DFT results

GGA-PBE gives CoNiAl2 (space group Cmcm) a magnetic moment of 0.41 μB/formula unit.
TM gives Cr2 Ge1 Mn1 Se6 (space group R3, rhombohedral) (remark: other calculations of this phase find no net moment) a magnetic moment of 9.29 μB/formula unit.
r2SCAN meta-GGA gives Cl3 In1 Te2 Zn2 (space group C2, monoclinic) a magnetic moment of 0.00 μB/formula unit.
r2SCAN meta-GGA gives Rb₂GaB₅O₁₀·4H₂O (space group C222₁, orthorhombic) a magnetic moment of 0.00 μB/formula unit.
r2SCAN meta-GGA gives Ag2 Ga1 O4 V1 (space group C2/m, monoclinic) a magnetic moment of 0.00 μB/formula unit.
r2SCAN meta-GGA predicts that Ta4Fe4Si7 (space group I4/mmm) has a magnetic moment of 0.00 μB/formula unit.
HSE06+D3 gives As2 Se3 (space group P2₁/c, monoclinic) a magnetic moment of 0.00 μB/formula unit.
WC predicts that Al1 O3 V1 (space group C2/m, monoclinic) has a magnetic moment of 2.0 μB/formula unit.
r2SCAN meta-GGA gives Hf1 N1 Ti4 (space group C2/c, monoclinic) a magnetic moment of 0.00 μB/formula unit.
r2SCAN+rVV10 gives Ba1 Hf1 Te4 Tl2 (space group I4̄2m, tetragonal) a magnetic moment of 0.00 μB/formula unit.
GGA-PBEsol gives C49 HfSi₂ (space group Cmcm, orthorhombic) a magnetic moment of 0.00 μB/formula unit.
GGA-PBEsol gives TaNbN (space group P31m) a magnetic moment of 0.00 μB/formula unit.
r2SCAN meta-GGA gives B1 Co3 (space group Cmcm, orthorhombic) a magnetic moment of 4.30 μB/formula unit.
r2SCAN meta-GGA gives Cs1 Na2 (space group I4₁/amd, tetragonal) a magnetic moment of 0.00 μB/formula unit.
r2SCAN meta-GGA gives Ag2 Cd1 Pd5 Sn2 (space group R3̄m, rhombohedral) a magnetic moment of 0.00 μB/formula unit.
r2SCAN meta-GGA gives ZrMnGe (space group P-62m) a magnetic moment of 2.87 μB/formula unit.
r2SCAN meta-GGA gives Fe1 Ge2 Ni1 O12 Sr4 (space group P4/mmm, tetragonal) (remark: the magnetic order is undecided) a magnetic moment of 4.02 μB/formula unit.
r2SCAN meta-GGA gives NaSb3O8 (space group I222) a magnetic moment of 0.00 μB/formula unit.
HSE06 hybrid DFT predicts that Mn1 S2 (space group Pa3̄, cubic) (remark: other calculations of this phase find no net moment) has a magnetic moment of 1.00 μB/formula unit.
PBE+D3 predicts that Cr1 Ge2 Li1 O6 (space group P2₁/c, monoclinic) (remark: in its own antiferromagnetic order) has a magnetic moment of 0.00 μB/formula unit.
r2SCAN meta-GGA gives Al1 C1 Fe2 Y1 (space group Cmcm, orthorhombic) a magnetic moment of 0.00 μB/formula unit.
HSE12s gives RhPd3 (space group I4/mmm) a magnetic moment of 2.86 μB/formula unit.
GGA-PBEsol gives Cu2 In1 Mn1 Se4 (space group I4̄2m, tetragonal) a magnetic moment of 4.0 μB/formula unit.
r2SCAN+D4 gives Hf1 S6 Zr1 (space group Pm, monoclinic) a magnetic moment of 0.00 μB/formula unit.
r2SCAN meta-GGA gives P1 Si9 W5 (space group I4mm, tetragonal) a magnetic moment of 0.00 μB/formula unit.
r2SCAN+U gives Br6 Ce1 In2 Rb1 (space group R3, rhombohedral) a magnetic moment of 1.0 μB/formula unit.
HSE06 hybrid DFT predicts that As2 Zn3 (space group Aea2, orthorhombic) has a magnetic moment of 0.00 μB/formula unit.
HSE06 hybrid DFT gives ZnAl2Te4 (space group I-4) a magnetic moment of 0.00 μB/formula unit.
r2SCAN meta-GGA predicts that Co1 Zn11 Zr1 (space group C2/m, monoclinic) has a magnetic moment of 1.28 μB/formula unit.
r2SCAN meta-GGA gives B2 Mn1 Mo1 (space group I4₁md, tetragonal) a magnetic moment of 2.6 μB/formula unit.
r2SCAN meta-GGA gives Ge1 Pb1 S2 (space group P2₁/c, monoclinic) a magnetic moment of 0.00 μB/formula unit.
rev-vdW-DF2+SOC gives Cu2CrBr6 (space group R3) (remark: another spin order may be lower) a magnetic moment of 2.13 μB/formula unit.